First-principles data

crystal	space group	case	theory	remark	surface energy σ [J/m²]
WMoO3	R3c	(0001) surface	r2SCAN+U	-	1.51
Ni5Ge3	C2/c	(21-1) surface, no spin	DFT (r2SCAN)	-	1.64
(010) LaBa3O4 surface	C2/m, No. 12	5.7 Å film	r2SCAN+D3(BJ)-ATM	-	1.01
(111) Ni19Y3B10 surface	C2/m, No. 12	no spin	DFT (r2SCAN)	-	2.22
MoO3	I-42d	(001) surface	DFT (r2SCAN)	may be polar	1.81
(10-10) Bi2RhMg6 surface	P-62m, No. 189	21.1 Å film	DFT (LDA)	doubtful: it includes the strain energy of another functional's geometry	0.54
(10-1) CrAg2Cl6 surface	P-1, No. 2	-	r2SCAN+rVV10	-	0.30
(110) Pd3SrO4 surface	Pm-3n, No. 223	half a plane of SrO2 termination above Pd	DFT (r2SCAN)	-	1.71
(101) TiMgLi2O4 surface	I-4m2, No. 119	-	r2SCAN+rVV10	-	1.13
(110) NiMoNb2 surface	P4/mmm, No. 123	6.8 Å film	HISS	doubtful: it includes the strain energy of another functional's geometry	2.58
(103) IrBa2O4 surface	I41/acd, No. 142	BaO2 termination above Ir	DFT (r2SCAN)	-	0.86
PrPt8P2	C2/m	(11-2) surface	DFT (r2SCAN)	-	1.51